| Compound | Space group | Functional | Cell volume V [Å³] | Number of atoms in the cell |
|---|---|---|---|---|
| monoclinic BiScTe$_{3}$ (bismuth scandium telluride) | P2/c | r²SCAN+rVV10 | 656.6 | 20 |